First-principles data

NdAsO4 (I41/a), holes
functional: r²SCAN+SOC
remark: The holes are so heavy that they may hop rather than move in bands, which the calculation assumes
Seebeck coefficient at 300 K (doping 1e+18 per cm³): 772 μV/K
Seebeck coefficient at 300 K (doping 1e+19 per cm³): 574 μV/K
Seebeck coefficient at 300 K (doping 1e+20 per cm³): 376 μV/K
Seebeck coefficient at 300 K (doping 1e+21 per cm³): 189 μV/K

palladium gold fluoride (PdAu2F6) (P-1, No. 2), electrons as charge carriers
functional: r²SCAN+SOC
remark: The undoped crystal's own electrons and holes change the coefficient by 10 μV/K or more up to 10¹⁹ per cm³ at 600 K and up to 10²⁰ at 900 K, and the second set's often at heavier doping and lower temperature too. Those values hang on the gap, and on giving electrons and holes the same relaxation time. r2SCAN usually makes a gap too narrow. HSE06 gives these bands a gap of 1.90 eV
Seebeck coefficient at 300 K (doping 1e+18 per cm³): -669 μV/K
Seebeck coefficient at 300 K (doping 1e+19 per cm³): -471 μV/K
Seebeck coefficient at 300 K (doping 1e+20 per cm³): -275 μV/K
Seebeck coefficient at 300 K (doping 1e+21 per cm³): -99 μV/K

BaSeS2 (P-421m, No. 113), holes
functional: HSE06+SOC
Seebeck coefficient at 300 K (doping 1e+18 per cm³): 593 μV/K
Seebeck coefficient at 300 K (doping 1e+19 per cm³): 396 μV/K
Seebeck coefficient at 300 K (doping 1e+20 per cm³): 211 μV/K
Seebeck coefficient at 300 K (doping 1e+21 per cm³): 87 μV/K

NASICON-type AgSn2(PO4)3, electrons as charge carriers
functional: r²SCAN+SOC
Seebeck coefficient at 300 K (doping 1e+18 per cm³): -382 μV/K
Seebeck coefficient at 300 K (doping 1e+19 per cm³): -193 μV/K
Seebeck coefficient at 300 K (doping 1e+20 per cm³): -58 μV/K

cubic Ca3AsN, electrons as charge carriers
functional: r²SCAN+SOC
remark: The undoped crystal's own electrons and holes change the coefficient by 10 μV/K or more up to 10¹⁸ per cm³ at 900 K, and the second set's often at heavier doping and lower temperature too. Those values hang on the gap, and on giving electrons and holes the same relaxation time. r2SCAN usually makes a gap too narrow. HSE06 gives these bands a gap of 1.44 eV
Seebeck coefficient at 300 K (doping 1e+18 per cm³): -437 μV/K
Seebeck coefficient at 300 K (doping 1e+19 per cm³): -244 μV/K
Seebeck coefficient at 300 K (doping 1e+20 per cm³): -87 μV/K
Seebeck coefficient at 300 K (doping 1e+21 per cm³): -24 μV/K

thorium tantalum oxide (ThTa2O7) (C2/m, No. 12), holes
functional: r²SCAN+SOC
Seebeck coefficient at 300 K (doping 1e+18 per cm³): 632 μV/K
Seebeck coefficient at 300 K (doping 1e+19 per cm³): 435 μV/K
Seebeck coefficient at 300 K (doping 1e+20 per cm³): 244 μV/K
Seebeck coefficient at 300 K (doping 1e+21 per cm³): 80 μV/K

zabuyelite (Li2CO3) (C2/c, No. 15), electrons as charge carriers
functional: r²SCAN+SOC
Seebeck coefficient at 300 K (doping 1e+18 per cm³): -622 μV/K
Seebeck coefficient at 300 K (doping 1e+19 per cm³): -424 μV/K
Seebeck coefficient at 300 K (doping 1e+20 per cm³): -228 μV/K
Seebeck coefficient at 300 K (doping 1e+21 per cm³): -67 μV/K

barium strontium niobium oxide (Ba3SrNb2O9) (P-3m1, No. 164), holes
functional: HSE06+SOC
Seebeck coefficient at 300 K (doping 1e+18 per cm³): 754 μV/K
Seebeck coefficient at 300 K (doping 1e+19 per cm³): 557 μV/K
Seebeck coefficient at 300 K (doping 1e+20 per cm³): 364 μV/K
Seebeck coefficient at 300 K (doping 1e+21 per cm³): 186 μV/K

K3MnCrO8 (R3m), electrons
functional: HSE06+SOC
remark: The electrons are so heavy that they may hop rather than move in bands, which the calculation assumes
Seebeck coefficient at 300 K (doping 1e+18 per cm³): -823 μV/K
Seebeck coefficient at 300 K (doping 1e+19 per cm³): -625 μV/K
Seebeck coefficient at 300 K (doping 1e+20 per cm³): -426 μV/K
Seebeck coefficient at 300 K (doping 1e+21 per cm³): -225 μV/K

zinc titanium oxide (Zn2TiO4) (Imma, No. 74), holes
functional: r²SCAN+SOC
Seebeck coefficient at 300 K (doping 1e+18 per cm³): 563 μV/K
Seebeck coefficient at 300 K (doping 1e+19 per cm³): 366 μV/K
Seebeck coefficient at 300 K (doping 1e+20 per cm³): 180 μV/K
Seebeck coefficient at 300 K (doping 1e+21 per cm³): 67 μV/K

RbBF4 (Pnma), holes
functional: HSE06+SOC
remark: The holes are so heavy that they may hop rather than move in bands, which the calculation assumes
Seebeck coefficient at 300 K (doping 1e+18 per cm³): 891 μV/K
Seebeck coefficient at 300 K (doping 1e+19 per cm³): 692 μV/K
Seebeck coefficient at 300 K (doping 1e+20 per cm³): 494 μV/K
Seebeck coefficient at 300 K (doping 1e+21 per cm³): 296 μV/K

La2CuSbS5 (Ima2, No. 46), electrons as charge carriers
functional: HSE06+SOC
Seebeck coefficient at 300 K (doping 1e+18 per cm³): -573 μV/K
Seebeck coefficient at 300 K (doping 1e+19 per cm³): -377 μV/K
Seebeck coefficient at 300 K (doping 1e+20 per cm³): -196 μV/K
Seebeck coefficient at 300 K (doping 1e+21 per cm³): -46 μV/K

La2AgP2O (C2/m, No. 12), holes
functional: r²SCAN+SOC
remark: The undoped crystal's own electrons and holes change the coefficient by 10 μV/K or more up to 10¹⁹ per cm³ at 600 K and up to 10²⁰ at 900 K, and the second set's often at heavier doping and lower temperature too. Those values hang on the gap, and on giving electrons and holes the same relaxation time. r2SCAN usually makes a gap too narrow. HSE06 gives these bands a gap of 0.57 eV
Seebeck coefficient at 300 K (doping 1e+18 per cm³): 484 μV/K
Seebeck coefficient at 300 K (doping 1e+19 per cm³): 290 μV/K
Seebeck coefficient at 300 K (doping 1e+20 per cm³): 113 μV/K
Seebeck coefficient at 300 K (doping 1e+21 per cm³): 22 μV/K

K2MoO2S2 (C2/c, No. 15), holes
functional: HSE06+SOC
Seebeck coefficient at 300 K (doping 1e+18 per cm³): 648 μV/K
Seebeck coefficient at 300 K (doping 1e+19 per cm³): 449 μV/K
Seebeck coefficient at 300 K (doping 1e+20 per cm³): 251 μV/K
Seebeck coefficient at 300 K (doping 1e+21 per cm³): 69 μV/K

NaZn(SO4)F (C2/c, No. 15), electrons as charge carriers
functional: r²SCAN+SOC
Seebeck coefficient at 300 K (doping 1e+18 per cm³): -407 μV/K
Seebeck coefficient at 300 K (doping 1e+19 per cm³): -216 μV/K
Seebeck coefficient at 300 K (doping 1e+20 per cm³): -70 μV/K

Rb2SiS3 (C2/m, No. 12), electrons as charge carriers
functional: HSE06+SOC
Seebeck coefficient at 300 K (doping 1e+18 per cm³): -505 μV/K
Seebeck coefficient at 300 K (doping 1e+19 per cm³): -309 μV/K
Seebeck coefficient at 300 K (doping 1e+20 per cm³): -131 μV/K
Seebeck coefficient at 300 K (doping 1e+21 per cm³): -32 μV/K

Tl2CO3 (C2/m), holes
functional: r²SCAN+SOC
Seebeck coefficient at 300 K (doping 1e+18 per cm³): 645 μV/K
Seebeck coefficient at 300 K (doping 1e+19 per cm³): 448 μV/K
Seebeck coefficient at 300 K (doping 1e+20 per cm³): 255 μV/K
Seebeck coefficient at 300 K (doping 1e+21 per cm³): 90 μV/K

zirconium thallium carbide (Zr2TlC) (P63/mmc, No. 194), electrons as charge carriers
functional: HSE06+SOC
Seebeck coefficient at 300 K (doping 1e+21 per cm³): 5 μV/K

orthorhombic antiperovskite Ba3GeO, electrons as charge carriers
functional: HSE06+SOC
Seebeck coefficient at 300 K (doping 1e+18 per cm³): -378 μV/K
Seebeck coefficient at 300 K (doping 1e+19 per cm³): -193 μV/K
Seebeck coefficient at 300 K (doping 1e+20 per cm³): -75 μV/K
Seebeck coefficient at 300 K (doping 1e+21 per cm³): -33 μV/K

Ag2CdGeS4 (Pna21), holes
functional: r²SCAN+SOC
Seebeck coefficient at 300 K (doping 1e+18 per cm³): 598 μV/K
Seebeck coefficient at 300 K (doping 1e+19 per cm³): 402 μV/K
Seebeck coefficient at 300 K (doping 1e+20 per cm³): 219 μV/K
Seebeck coefficient at 300 K (doping 1e+21 per cm³): 81 μV/K

LiH2PO2 (C2/m, No. 12), holes
functional: HSE06+SOC
Seebeck coefficient at 300 K (doping 1e+18 per cm³): 719 μV/K
Seebeck coefficient at 300 K (doping 1e+19 per cm³): 520 μV/K
Seebeck coefficient at 300 K (doping 1e+20 per cm³): 324 μV/K
Seebeck coefficient at 300 K (doping 1e+21 per cm³): 144 μV/K

As5Te7I (Cm), electrons
functional: HSE06+SOC
Seebeck coefficient at 300 K (doping 1e+18 per cm³): -465 μV/K
Seebeck coefficient at 300 K (doping 1e+19 per cm³): -274 μV/K
Seebeck coefficient at 300 K (doping 1e+20 per cm³): -111 μV/K
Seebeck coefficient at 300 K (doping 1e+21 per cm³): -23 μV/K

SrLa4Al4TiO15 (Cmmm, No. 65), holes
functional: r²SCAN+SOC
Seebeck coefficient at 300 K (doping 1e+18 per cm³): 714 μV/K
Seebeck coefficient at 300 K (doping 1e+19 per cm³): 516 μV/K
Seebeck coefficient at 300 K (doping 1e+20 per cm³): 321 μV/K
Seebeck coefficient at 300 K (doping 1e+21 per cm³): 139 μV/K

indium aluminum tin fluoride (InAlSnF6) (Cm, No. 8), holes
functional: r²SCAN+SOC
Seebeck coefficient at 300 K (doping 1e+18 per cm³): 766 μV/K
Seebeck coefficient at 300 K (doping 1e+19 per cm³): 568 μV/K
Seebeck coefficient at 300 K (doping 1e+20 per cm³): 370 μV/K
Seebeck coefficient at 300 K (doping 1e+21 per cm³): 175 μV/K

lead zirconium oxide (PbZrO3) (Pnma, No. 62), electrons as charge carriers
functional: HSE06+SOC
Seebeck coefficient at 300 K (doping 1e+18 per cm³): -388 μV/K
Seebeck coefficient at 300 K (doping 1e+19 per cm³): -200 μV/K
Seebeck coefficient at 300 K (doping 1e+20 per cm³): -70 μV/K
Seebeck coefficient at 300 K (doping 1e+21 per cm³): -34 μV/K

BaSrCu2Se2F2 (P4mm, No. 99), holes
functional: r²SCAN+SOC
Seebeck coefficient at 300 K (doping 1e+18 per cm³): 577 μV/K
Seebeck coefficient at 300 K (doping 1e+19 per cm³): 380 μV/K
Seebeck coefficient at 300 K (doping 1e+20 per cm³): 198 μV/K
Seebeck coefficient at 300 K (doping 1e+21 per cm³): 66 μV/K

Bi2Ge3O9 (P63/m, No. 176), holes
functional: HSE06+SOC
Seebeck coefficient at 300 K (doping 1e+18 per cm³): 551 μV/K
Seebeck coefficient at 300 K (doping 1e+19 per cm³): 354 μV/K
Seebeck coefficient at 300 K (doping 1e+20 per cm³): 171 μV/K
Seebeck coefficient at 300 K (doping 1e+21 per cm³): 48 μV/K

RbLi2(BH4)3 (P6222, No. 180), electrons as charge carriers
functional: HSE06+SOC
Seebeck coefficient at 300 K (doping 1e+18 per cm³): -413 μV/K
Seebeck coefficient at 300 K (doping 1e+19 per cm³): -219 μV/K
Seebeck coefficient at 300 K (doping 1e+20 per cm³): -67 μV/K
Seebeck coefficient at 300 K (doping 1e+21 per cm³): -12 μV/K

cubic K2SiF6 (Fm-3m, No. 225), holes
functional: r²SCAN+SOC
remark: The holes are so heavy that they may hop rather than move in bands, which the calculation assumes
Seebeck coefficient at 300 K (doping 1e+18 per cm³): 854 μV/K
Seebeck coefficient at 300 K (doping 1e+19 per cm³): 655 μV/K
Seebeck coefficient at 300 K (doping 1e+20 per cm³): 457 μV/K
Seebeck coefficient at 300 K (doping 1e+21 per cm³): 259 μV/K

Cu2ZnSiTe3S (Cm), holes
functional: HSE06+SOC
Seebeck coefficient at 300 K (doping 1e+18 per cm³): 392 μV/K
Seebeck coefficient at 300 K (doping 1e+19 per cm³): 209 μV/K
Seebeck coefficient at 300 K (doping 1e+20 per cm³): 86 μV/K
Seebeck coefficient at 300 K (doping 1e+21 per cm³): 57 μV/K

zinc blende AlP (F-43m, No. 216), electrons as charge carriers
functional: HSE06+SOC
Seebeck coefficient at 300 K (doping 1e+18 per cm³): -455 μV/K
Seebeck coefficient at 300 K (doping 1e+19 per cm³): -261 μV/K
Seebeck coefficient at 300 K (doping 1e+20 per cm³): -97 μV/K
Seebeck coefficient at 300 K (doping 1e+21 per cm³): -27 μV/K

cesium vanadium oxide (CsV3O8) (P21/m, No. 11), electrons as charge carriers
functional: HSE06+SOC
Seebeck coefficient at 300 K (doping 1e+18 per cm³): -638 μV/K
Seebeck coefficient at 300 K (doping 1e+19 per cm³): -440 μV/K
Seebeck coefficient at 300 K (doping 1e+20 per cm³): -242 μV/K
Seebeck coefficient at 300 K (doping 1e+21 per cm³): -65 μV/K